Simulation summary

Task: estimate the DFT-r2SCAN result for RbFeBr3 (I4/mmm).
Answer: net magnetic moment 0.00 μB per formula unit

Task: estimate the DFT-r2SCAN result for the Y-Zr-Ag compound Y31ZrAg32 (Im-3m, cubic).
Answer: net magnetic moment 0.00 μB per formula unit

Q: What does DFT-HSE06 give for the Mn-Tl-Al compound MnTlAl2 (I4/mmm, tetragonal) (remark: not the ground state)?
A: The total magnetic moment is 4.01 μB per formula unit.

Q: What does DFT-r2SCAN give for LiSiB6 (R-3m, rhombohedral)?
A: The magnetic moment is 0.00 μB/formula unit.

Task: estimate the r²SCAN+rVV10 result for Te2S (Pm).
Answer: magnetic moment 0.00 μB per formula unit

Q: What does DFT-r2SCAN give for strontium cadmium oxide (SrCdO2) (Pnma, orthorhombic)?
A: The net moment per formula unit is 0.00 μB.

Task: estimate the AM05 result for the Fe-Pt-Pd compound Fe2Pt2Pd3 (I4/mmm, tetragonal) (remark: another spin order may be lower).
Answer: net moment per formula unit 6.94 μB

Q: What does DFT-PBE give for PtAlSi (F-43m)?
A: The M_tot per f.u. is 0.00 μ_B.